Computed values

ScTi2VC4 [R-3m]; r2SCAN meta-GGA; density ρ: 4.81 g cm⁻³; E_hull (compound itself excluded from the hull): 87 meV/atom; cohesive energy: 6.79 eV/atom; DOS at the Fermi level: 0.16 per eV per atom
Sn3Pd9Na4 [Pm-3m]; r2SCAN meta-GGA; density ρ: 8.41 g cm⁻³; cohesive energy: 3.50 eV/atom; DOS at the Fermi level: 0.38 per eV per atom
lithium borohydride (LiBH4) [F-43m]; r2SCAN+rVV10; density ρ: 0.79 g cm⁻³; cohesive energy: 3.19 eV/atom; vs expt.: LiBH4 (Pnma): density = 0.67 g/cm³
VSBr3 [P2/c]; r2SCAN+U+rVV10; density ρ: 4.03 g cm⁻³; E_hull (compound itself excluded from the hull): 155 meV/atom
Rh5Lu2B2 [Pbam]; DFT (PBE); density ρ: 10.82 g cm⁻³; E_hull (compound itself excluded from the hull): 49 meV/atom; cohesive energy: 6.24 eV/atom; DOS at the Fermi level: 0.35 per eV per atom
Fe2Cs6O5 [C2/m]; r2SCAN meta-GGA; density ρ: 4.91 g cm⁻³; E_hull (compound itself excluded from the hull): -9 meV/atom; cohesive energy: 3.53 eV/atom
Ti2ZrN [Cmmm]; r2SCAN meta-GGA; density ρ: 5.51 g cm⁻³; cohesive energy: 6.07 eV/atom; DOS at the Fermi level: 0.37 per eV per atom
Fe2O3·H2O [P2/c]; r2SCAN+U+rVV10; density ρ: 4.12 g cm⁻³; E_hull (compound itself excluded from the hull): 87 meV/atom; vs expt.: FeOOH (goethite (α), Pnma): density = 4.3 g/cm³
In8IrCe2 [P4/mmm]; DFT (PBE); density ρ: 8.44 g cm⁻³; E_hull (compound itself excluded from the hull): -1 meV/atom; cohesive energy: 3.54 eV/atom; DOS at the Fermi level: 1.15 per eV per atom
PdK4Se5 [Pmma]; r2SCAN+rVV10; density ρ: 3.97 g cm⁻³; E_hull (compound itself excluded from the hull): 31 meV/atom; cohesive energy: 3.14 eV/atom
rock-salt neodymium nitride; r2SCAN+rVV10; density ρ: 7.70 g cm⁻³; E_hull (compound itself excluded from the hull): -265 meV/atom; vs expt.: density = 7.69 g/cm³
ReFeF6 [P-1]; r2SCAN+U; density ρ: 5.55 g cm⁻³
CuAu-ordered Ga2SbAs [P-4m2]; r2SCAN meta-GGA; density ρ: 5.43 g cm⁻³; cohesive energy: 3.08 eV/atom
IrTcB4 [Pmma]; r2SCAN+rVV10; density ρ: 10.19 g cm⁻³; E_hull (compound itself excluded from the hull): 13 meV/atom; cohesive energy: 6.88 eV/atom; DOS at the Fermi level: 0.29 per eV per atom
Yb8Li2O9 [P-31m]; r2SCAN meta-GGA; density ρ: 10.44 g cm⁻³; E_hull (compound itself excluded from the hull): 86 meV/atom; cohesive energy: 5.26 eV/atom
Tl2AlF5 [P4/mmm]; r2SCAN meta-GGA; density ρ: 6.06 g cm⁻³; E_hull (compound itself excluded from the hull): -3 meV/atom; cohesive energy: 4.44 eV/atom